DFT results

Sr3Ge2N2 in P2_1/m
functional: r²SCAN + spin-orbit coupling
remark: The undoped crystal's own electrons and holes change the coefficient by 10 μV/K or more up to 10²¹ per cm³ at 300 K, up to 10²¹ at 600 K and up to 10²¹ at 900 K, and the second set's often at heavier doping and lower temperature too. Those values, of which some even have their sign reversed, hang on the overlap, and on giving electrons and holes the same relaxation time. r2SCAN can close a real gap. HSE06 gives these bands no gap
undoped electrical conductivity over relaxation time along the third principal axis at 300 K: 4.8 ×10¹⁸ per Ω m s
undoped electrical conductivity over relaxation time along the third principal axis at 600 K: 4.8 ×10¹⁸ per Ω m s
undoped electrical conductivity over relaxation time along the third principal axis at 900 K: 4.8 ×10¹⁸ per Ω m s